- V₂MoSiO₆ (No. 1), absolute temperature 600 K: r2SCAN+U median MFP of heat-carrying phonons 23 nm, median phonon group velocity (heat-carrying modes) 4.6 km/s, median lifetime of heat-carrying phonons 4.6 ps
- ordered Ba₀.₇₅Sr₀.₂₅MgF₄ (No. 8): r²SCAN most intense Raman peak 266 1/cm, % of total integrated Raman intensity in the dominant peak 14, Raman scattering efficiency S of the strongest mode 3.1 ×10⁻⁹ per cm per sr, summed Raman efficiency ΣS_i (all peaks) 21 ×10⁻⁹ per cm per sr, average high-frequency dielectric constant ε_∞ 2.19
- TlCu₄S₃ (No. 123): r²SCAN energy width ΔE of the hyperbolic window 0.27 eV, avg. Im ε_inter for λ from 800 to 2500 nm 3.0
- TeSe₂O₆ (No. 14): HSE06 calculated band-gap energy 2.86 eV
- AgPdF₆ (No. 2): r²SCAN magnetic moment at the Pd site 0.05 μ_B
- YPd₃(100)/Pb₂ZrTiO₆(110) [perovskite (100)] interface: r2SCAN+rVV10 with HSE06 band edges (remark: this method failed a lab check: a barrier's change between two metals on one substrate) hole injection barrier 3.17 eV
- La₆GaSi₂ (No. 71): r²SCAN La-5d N(E_F) per eV per La atom 0.93, La-4f N(E_F) per eV per La atom 0.081, Ga-4s N(E_F) per eV per Ga atom 0.032, Ga-4p N(E_F) per eV per Ga atom 0.23, Si-3p N(E_F) per eV per Si atom 0.14
- Mg₃Sn₂Se₅ (No. 166): MACE-MPA-0 (machine-learned potential) lowest optical-branch frequency at the BZ center (negative for an imaginary mode) 42.67 1/cm